Simulation summary

Ni8ZnSi2 [Immm] by r2SCAN -> volume of the conventional unit cell 241.5 Å³, number of atoms in the cell 22
Cd2STe [I41/amd] by MACE-MPA-0 (machine-learned potential) -> volume of the conventional unit cell 398.4 Å³, number of atoms in the cell 16
Ca1 Cl6 Rb1 Sb1 [P312, no. 149] by LDA (remark: doubtful: it relaxed to a cell whose proportions differ from the given one's by over 8%) -> volume of the conventional unit cell (9 atoms) 267.8 Å³
Sr2Sb2O7 (strontium pyroantimonate) [Cmcm, no. 63] by r2SCAN -> volume of the conventional unit cell 617.2 Å³, number of atoms in the cell 44, volume per atom 14.03 Å³
Cu1 Ga1 O3 [C2/m, no. 12] by r2SCAN+U -> volume of the conventional unit cell (Z = 4) 215.4 Å³
Au1 Pd1 Zr1 [Fdd2, no. 43] by r2SCAN+rVV10 -> volume of the conventional unit cell (Z = 8) 427.2 Å³
Ge2 Mg1 Y2 [P4/mbm, no. 127] by PET-OMat-S (machine-learned potential) -> volume of the conventional unit cell (Z = 2) 224.9 Å³, volume per atom 22.49 Å³
rock-salt indium(II) telluride by PET-OMAD-S (machine-learned potential) -> volume of the conventional unit cell (8 atoms) 232.3 Å³, volume per atom 29.04 Å³
Be1 Cs2 Ge1 O4 [F-43m, no. 216] by r2SCAN -> volume of the conventional unit cell (Z = 4) 500.8 Å³
Cs3AuF6 [P4/mnc] by r2SCAN -> volume of the conventional unit cell 450.8 Å³, number of atoms in the cell 20
CaZr2Ir2 [I4/mmm] by HSE06 -> volume of the conventional unit cell 223.2 Å³, number of formula units Z 2, volume per atom 22.32 Å³
Al1 I1 Mg1 Se2 [P2/m, no. 10] by PBE+D3(BJ) -> volume of the conventional unit cell 133.5 Å³, number of formula units Z 1
Ba1 In1 Pd2 [Pmmn, no. 59] by r2SCAN -> volume of the conventional unit cell (8 atoms) 207.3 Å³
Ba1 N1 Nb1 O2 [P4mm, no. 99] by r2SCAN -> volume of the conventional unit cell (Z = 1) 73.30 Å³
La3Ni4B4C3 [I4/mmm] by r2SCAN -> volume of the conventional unit cell 361.2 Å³, number of formula units Z 2
H6 Sr1 Te1 [C2/m, no. 12] by r2SCAN -> volume of the conventional unit cell 333.1 Å³, number of atoms in the cell 16